Within r2SCAN+rVV10 with HSE06 band edges, the CdS(101̄0) (P6₃mc)/RbYS₂(0001) (R3̄m) interface is found to have a valence-band edge of CdS above that of RbYS₂ of -2.14 eV and a conduction-band edge of CdS above that of RbYS₂ of -3.17 eV.